| Crystal | Space group | Method | Result |
|---|---|---|---|
| Sm3GaO6 | Cmc21 | r²SCAN | max. longitudinal piezo coefficient e 0.25 C m⁻²; highest longitudinal piezoelectric charge constant d 2.6 pC/N; largest piezoelectric shear constant d 6.4 pC/N; unsigned hydrostatic piezo coefficient d_h 0.5 pC/N; maximum g_33 over all directions 20.8 mV m/N; max. thickness-mode k² 0.2 % |
| Ag2AlSbS4 | P1 | r²SCAN | max. longitudinal piezo coefficient e 1.30 C m⁻²; highest longitudinal piezoelectric charge constant d 37.4 pC/N; largest piezoelectric shear constant d 75.7 pC/N; unsigned hydrostatic piezo coefficient d_h 14.8 pC/N; maximum g_33 over all directions 177 mV m/N; max. thickness-mode k² 12.8 % |
| ordered GeTe0.75Se0.25 | R3m, No. 160 | r2SCAN+rVV10 and r2SCAN | max. longitudinal piezo coefficient e 2.73 C m⁻²; highest longitudinal piezoelectric charge constant d 87.6 pC/N; largest piezoelectric shear constant d 171 pC/N; unsigned hydrostatic piezo coefficient d_h 37.0 pC/N; maximum g_33 over all directions 129 mV m/N; max. thickness-mode k² 19.5 % |
| Br2 H12 Sr7 | P-6, No. 174 | r²SCAN | max. longitudinal piezo coefficient e 0.12 C m⁻²; highest longitudinal piezoelectric charge constant d 2.3 pC/N; largest piezoelectric shear constant d 4.6 pC/N; unsigned hydrostatic piezo coefficient d_h 0.0 pC/N; maximum g_33 over all directions 26.9 mV m/N; max. thickness-mode k² 0.2 % |
| BaZrSi3O9 | P-6c2 | r²SCAN | max. longitudinal piezo coefficient e 0.17 C m⁻²; highest longitudinal piezoelectric charge constant d 1.6 pC/N; largest piezoelectric shear constant d 3.3 pC/N; unsigned hydrostatic piezo coefficient d_h 0.0 pC/N; maximum g_33 over all directions 20.9 mV m/N; max. thickness-mode k² 0.2 % |
| Mg1 O10 V4 | Amm2, No. 38 | r2SCAN+U and HSE06 | max. longitudinal piezo coefficient e 0.23 C m⁻²; unsigned hydrostatic piezo coefficient d_h 0.1 pC/N; max. thickness-mode k² 0.5 %; maximum e_31,f of a clamped film 0.44 C m⁻²; max. energy harvesting FoM 1.6 GPa |
| potassium neodymium tetraphosphate | P2_1, No. 4 | r²SCAN | max. longitudinal piezo coefficient e 0.33 C m⁻²; highest longitudinal piezoelectric charge constant d 4.4 pC/N; largest piezoelectric shear constant d 5.7 pC/N; unsigned hydrostatic piezo coefficient d_h 3.8 pC/N; maximum g_33 over all directions 69.7 mV m/N; max. thickness-mode k² 1.9 % |
| Be4 Cd1 Te5 | I-4m2, No. 119 | r2SCAN+rVV10 and r2SCAN | max. longitudinal piezo coefficient e 0.10 C m⁻²; highest longitudinal piezoelectric charge constant d 1.3 pC/N; largest piezoelectric shear constant d 3.1 pC/N; unsigned hydrostatic piezo coefficient d_h 0.0 pC/N; maximum g_33 over all directions 15.8 mV m/N; max. thickness-mode k² 0.1 % |